{"formula": "ZrK2Ge2O7", "sg": "C2/c, no. 15", "case": "Ge-on-Zr antisite defect (Ge_Zr)", "xc": "r2SCAN with HSE06 band edges", "remark": "further charges may be stable", "zero-phonon line (ZPL) for electron capture at q = +1 [eV]": 4.44, "reorganization energy for electron capture by the q = +1 defect [eV]": 1.67, "average phonon energy for electron capture in charge state +1 [meV]": 48, "lower-bound estimate of the Huang–Rhys parameter S for electron trapping in charge state +1": 34.9, "configuration-coordinate crossing-point barrier for electron capture by the +1 charge state [eV]": 1.16, "PL peak position for radiative electron capture by the +1 charge state [eV]": 2.78}